Simulation summary

When Cs2NaScP2 (space group Ibam) (T = 300 K) is calculated with r²SCAN+rVV10, the lattice thermal conductivity within one 100 nm grain (a) is 1.3 W/(m K), the lattice thermal conductivity within one 100 nm grain (b) is 0.69 W/(m K) and the lattice thermal conductivity within one 100 nm grain (c) is 2.1 W/(m K).